* KNdTe2 in R-3m: r2SCAN+SOC intrinsic carrier conc. (T = 600 K) 3.4e+14 cm^-3, intrinsic carrier conc. (T = 900 K) 4e+16 cm^-3
* 2H-LiNbS2: r2SCAN+SOC (remark: The undoped crystal's own electrons and holes change the coefficient by 10 μV/K or more up to 10¹⁸ per cm³ at 900 K, and the second set's often at heavier doping and lower temperature too. Those values hang on the gap, and on giving electrons and holes the same relaxation time. r2SCAN usually makes a gap too narrow. HSE06 gives these bands a gap of 1.14 eV) intrinsic carrier conc. (T = 600 K) 3.1e+16 cm^-3, intrinsic carrier conc. (T = 900 K) 8.7e+17 cm^-3
* Cd2P3Cl in C2/c: HSE06+SOC intrinsic carrier conc. (T = 900 K) 4.8e+14 cm^-3
* Ag3CuIn4Te8 in P-4: r2SCAN+SOC (remark: The undoped crystal's own electrons and holes change the coefficient by 10 μV/K or more up to 10¹⁸ per cm³ at 600 K and up to 10¹⁹ at 900 K, and the second set's often at heavier doping and lower temperature too. Those values, of which some even have their sign reversed, hang on the gap, and on giving electrons and holes the same relaxation time. r2SCAN usually makes a gap too narrow. HSE06 gives these bands a gap of 0.77 eV) intrinsic carrier conc. (T = 300 K) 2.5e+15 cm^-3, intrinsic carrier conc. (T = 600 K) 2.4e+17 cm^-3, intrinsic carrier conc. (T = 900 K) 1.6e+18 cm^-3
* Sr2BiInO6 in P21/c: r2SCAN+SOC intrinsic carrier conc. (T = 900 K) 1.8e+16 cm^-3
* Nb2Be17 in R-3m: r2SCAN+SOC (remark: The undoped crystal's own electrons and holes change the coefficient by 10 μV/K or more up to 10²¹ per cm³ at 300 K, up to 10²¹ at 600 K and up to 10²¹ at 900 K, and the second set's often at heavier doping and lower temperature too. Those values hang on the overlap, and on giving electrons and holes the same relaxation time) intrinsic carrier conc. (T = 300 K) 3.5e+21 cm^-3, intrinsic carrier conc. (T = 600 K) 3.5e+21 cm^-3, intrinsic carrier conc. (T = 900 K) 3.5e+21 cm^-3
* CdBe4Te5 in I-4m2: r2SCAN+SOC intrinsic carrier conc. (T = 900 K) 5.2e+14 cm^-3
* Cu2MgSiTeSe3 in Cm: r2SCAN+SOC (remark: The undoped crystal's own electrons and holes change the coefficient by 10 μV/K or more up to 10¹⁸ per cm³ at 900 K, and the second set's often at heavier doping and lower temperature too. Those values hang on the gap, and on giving electrons and holes the same relaxation time. r2SCAN usually makes a gap too narrow. HSE06 gives these bands a gap of 1.70 eV) intrinsic carrier conc. (T = 600 K) 6.8e+14 cm^-3, intrinsic carrier conc. (T = 900 K) 5.8e+16 cm^-3